Computed values

When Gd2C6P in P-3m1 is calculated with r2SCAN, the mass density is 5.81 g cm⁻³, the cohesive energy (E<sub>coh</sub>) is 6.82 eV/atom and the Fermi-level density of states is 0.18 per eV per atom. We ran r2SCAN+rVV10 on BiCdO<sub>2</sub>I in Amm2, #38 and found that its mass density is 7.43 g cm⁻³, its formation energy ΔE<sub>cp</sub> relative to the most competing phases is 10 meV atom⁻¹ and its cohesive energy (E<sub>coh</sub>) is 3.39 eV/atom. We ran Boltzmann equation in PET-MAD (on a structure that the potential relaxed and DFT didn't) on K<sub>2</sub>ZnO<sub>2</sub> in Ibam, #72 (temperature: 300) and found that its average lattice thermal conductivity at room temperature from the Boltzmann transport equation with a machine-learned potential is 1.40 W/mK, its lattice contribution to the thermal conductivity at room temperature, maximum over all directions (Boltzmann transport, machine-learnt potential) is 2.00 W/mK, its phonon thermal conductivity κ<sub>ph</sub> in the direction where it is lowest, from the Boltzmann equation with an ML potential at room temperature is 0.90 W/mK, its κ<sub>L</sub> anisotropy (max/min) at room temperature from the phonon BTE with an ML potential is 2.31, its average isotopically pure lattice thermal conductivity at room temperature (BTE, machine-learning potential) is 1.40 W/mK and its mode-averaged relative phonon linewidth ⟨Γ/ω⟩ (MLFF + BTE, 300 K) is 7.8 %. When Cu<sub>3</sub>TaSe<sub>3</sub>S in R3m, #160 is calculated with PBE, the atomic volume is 23.0 Å³/atom. As measured, Mn2B (tetragonal, I4/mcm) has a formation enthalpy of -91.6 kJ/mol (298 K). When Mn2B in P4/mmm is calculated with r2SCAN, the formation enthalpy is 0.02 eV/atom. When CoScTe in F-43m, #216 is calculated with r2SCAN+rVV10, the net magnetization is 0.00 Bohr magnetons per atom. We ran PBE on Ti<sub>9</sub>S<sub>10</sub> in P-6m2, #187 and found that its formation energy ΔE<sub>cp</sub> relative to the most competing phases is 53 meV atom⁻¹, its cohesive energy (E<sub>coh</sub>) is 5.55 eV/atom and its Fermi-level density of states is 0.40 per eV per atom. We ran rev-vdW-DF2 on Cs<sub>2</sub>RbCl<sub>2</sub> in R-3m, #166 and found that its formation enthalpy is -1.67 eV/atom. When CsAlS<sub>2</sub> in I-42d, #122 is calculated with PBE, the formation enthalpy is -1.25 eV/atom. When WSe<sub>2</sub> doped to 10^20.5 cm⁻³ with niobium, grown at 1100 °C in 10^−1.5 bar of hydrogen with the anion chemical potential a fraction 0.5 of the way from the anion-poor to the anion-rich limit, and subsequently annealed at 800 °C is calculated with VASP (PBEsol with hybrid band edges), the common logarithm of the number of holes per cubic centimeter is 20.50, the acceptor level measured from the valence-band edge is 0.139 eV, the solid solubility as log10(atoms/cm³) is 20.87 and the supersaturation Δμ is -0.234 eV. We ran PBEsol on KNa<sub>2</sub>AgO<sub>2</sub> in I4mm, #107 and found that its ε(0) is 8.9. We ran r2SCAN on Sr<sub>3</sub>Mn<sub>3</sub>BiP<sub>3</sub> in Fmmm, #69 and found that its calculated energy gap is 0.38 eV. We ran PBEsol on AlTaCN in P3m1, #156 and found that its bulk modulus B is 200 GPa. We ran GLLB-SC on sinoite (Si<sub>2</sub>N<sub>2</sub>O) (-1.2% axial strain in the [100] direction) and found that its calculated direct band gap is 8.304 eV. When ordered Ba<sub>0.5</sub>Ca<sub>0.5</sub>TiO<sub>3</sub> in Fm-3m, #225 ((111)-plane biaxial strain: +0.75%) is calculated with r2SCAN+SOC (remark: doubtful: the result may have an error that comes from the set-up or the analysis), the conduction-band effective mass is 0.63 m0. Experimentally, AuSn2 (ε, Pbca) has a formation enthalpy of -42.43 kJ/mol, or -0.1466 eV/atom (273 K). We ran r2SCAN on AuSn<sub>2</sub> in I4/mcm, #140 and found that its formation enthalpy is 0.04 eV/atom.